DFT results

At the r2SCAN level, a dilute In solute in Fe5Co4 [I4/mmm] shows a solution energy of In relative to its pure element of 1.25 eV, a heat of solution of indium at its solubility limit of 1.25 eV and a V(cell with one In solute) − V(pristine cell) of 8.7 Å3.